DFT results

Task: estimate the BLYP result for eulytine-type Bi4Ge3O12.
Answer: unit cell volume 1288 Å³ and number of formula units Z 4

Task: estimate the GGA-PBEsol result for Ba3La6Co2Cu (P-31m).
Answer: unit cell volume 424.5 Å³, number of atoms in the cell 12 and volume per atom 35.37 Å³

Task: estimate the rVV10 result for InTe (P-6m2, #187).
Answer: unit cell volume 296.7 Å³, number of formula units Z 4 and volume per atom 37.09 Å³

Task: estimate the GGA-PBEsol result for NaGeI3 (Pm-3m).
Answer: unit cell volume (5 atoms) 190.6 Å³

Task: estimate the HSE06 result for GaAs (P6_3/mmc, #194).
Answer: unit cell volume 76.07 Å³, number of atoms in the cell 4 and volume per atom 19.02 Å³

Task: estimate the r2SCAN+rVV10 result for Tl2CdGeSe4 (I-42m, #121).
Answer: unit cell volume (Z = 2) 430.7 Å³

Task: estimate the GGA-PBEsol result for TiNiGa (P-62m).
Answer: unit cell volume (9 atoms) 120.9 Å³ and volume per atom 13.43 Å³

Q: What does r²SCAN give for LiZn3Sc8Ni4 (I4/mmm, #139)?
A: The unit cell volume (32 atoms) is 551.4 Å³.

Task: estimate the GGA-PBEsol result for Sb2O3 (P-42_1c, #114).
Answer: unit cell volume 312.8 Å³ and number of atoms in the cell 20

Task: estimate the r²SCAN result for La4Zn2TaVO12 (P-1, #2).
Answer: unit cell volume (20 atoms) 254.2 Å³

Q: What does vdW-DF-C09 give for Ta3W2Cu (P4/mmm, #123)?
A: The unit cell volume (6 atoms) is 95.86 Å³.

Task: estimate the r²SCAN result for LiAgGa2Te4 (I-4, #82).
Answer: unit cell volume 486.2 Å³, number of atoms in the cell 16 and volume per atom 30.39 Å³

Q: What does optB88-vdW give for GeBi2Te4 (R3m)?
A: The unit cell volume (hexagonal axes, 21 atoms) is 717.2 Å³.

Q: What does r2SCANh give for chalcopyrite LiGaTe2?
A: The unit cell volume is 478.9 Å³ and the number of atoms in the cell is 16.

Q: What does PET-OMAD-S+D3(BJ) (machine-learned potential) give for Cd4S3Se (Amm2, #38)?
A: The unit cell volume is 396.9 Å³ and the number of formula units Z is 2.

Task: estimate the GGA-PBEsol result for PdNi5Se8 (F-43m, #216).
Answer: unit cell volume (56 atoms) 986.6 Å³

Q: What does GGA-PBEsol give for orthorhombic PtSi (Pnma, #62)?
A: The unit cell volume (Z = 4) is 119.1 Å³ and the volume per atom is 14.89 Å³.

Task: estimate the PET-OMat-S (machine-learned potential) result for Sn2GeSeTe2 (P3m1, #156).
Answer: unit cell volume 180.2 Å³ and number of atoms in the cell 6

Q: What does r2SCAN+D3(BJ) give for Sr2IrO3 (Immm, #71)?
A: The unit cell volume (Z = 2) is 179.4 Å³.

Q: What does r²SCAN give for LaRhGa3 (I4mm, #107)?
A: The unit cell volume (10 atoms) is 197.9 Å³.

Q: What does SevenNet-l3i5 (machine-learned potential) give for Ta2Nb4S15 (Cm)?
A: The unit cell volume (Z = 2) is 977.8 Å³ and the volume per atom is 23.28 Å³.

Task: estimate the r²SCAN result for CuSi3P4 (Pmm2, #25).
Answer: unit cell volume 143.4 Å³ and number of atoms in the cell 8

Task: estimate the PET-OMAD-S+D3(BJ) (machine-learned potential) result for zircon-type ScVO4 (I4_1/amd, #141).
Answer: unit cell volume (Z = 4) 274.2 Å³

Task: estimate the r2SCAN+rVV10 result for Pb2TiO5 (Pc, #7).
Answer: unit cell volume 1025 Å³ and number of atoms in the cell 80